Calculated properties

r2SCAN+rVV10 gives BiLa6As2Se3 (C2/m) a width of hyperbolic range of 0.00 eV and a mean interband ε2 from 800 to 2500 nm of 2.9.

r²SCAN predicts that NiMg2 (I4/mcm) has a width of hyperbolic range of 0.00 eV and a mean interband ε2 from 800 to 2500 nm of 26.

r²SCAN predicts that Zn4Pt4Mg5 (I4/m) has a width of hyperbolic range of 0.00 eV and a mean interband ε2 from 800 to 2500 nm of 57.

r²SCAN predicts that InMgBa3 (Cmcm) has a width of hyperbolic range of 0.00 eV and a mean interband ε2 from 800 to 2500 nm of 30.

r²SCAN predicts that Ga4AuRh (Imma) has a width of hyperbolic range of 0.00 eV and a mean interband ε2 from 800 to 2500 nm of 42.

r²SCAN gives Ga2CuY2 (C2/m) a width of hyperbolic range of 0.00 eV and a mean interband ε2 from 800 to 2500 nm of 35.

r²SCAN gives Rh3PrB2 (P6/mmm) a width of hyperbolic range of 0.00 eV and a mean interband ε2 from 800 to 2500 nm of 30.

r²SCAN predicts that Au5PtLa6 (Immm) has a width of hyperbolic range of 0.00 eV and a mean interband ε2 from 800 to 2500 nm of 23.